crystal & space group & case & method & result \\
\hline
YFeF₆ & No. 148 & - & r2SCAN+U & Neel temperature 4.7 K; mean field temperature 6.0 K; Curie Weiss temperature -7.3 K; magnon bandwidth 0.69 meV; fastest magnon speed 0.50 km/s \\
Ca6P2NBr3 & C2/m & - & HSE06 & theoretical least direct gap 2.68 eV; theoretical band gap with spin-orbit coupling 2.56 eV \\
LaCo2Ga2B & P4/mmm & - & PBEsol & bulk modulus 131 GPa \\
PbSe (lead selenide) & No. 63 & (001) facet, PbSe termination above PbSe, from the bulk band edges & r2SCAN+rVV10 & surface ionization energy 4.94 eV \\